First-principles data

Crystal  Symmetry  Case  Functional  Thermopower at 300 K for a doping level of 1e+18 cm⁻³ [uV/K]  Thermopower at 300 K for a doping level of 1e+19 cm⁻³ [uV/K]  Thermopower at 300 K for a doping level of 1e+20 cm⁻³ [uV/K]
gold(I) chloride  I4_1/amd  electrons in the conduction band  HSE06 + spin-orbit coupling  -269  -104  -28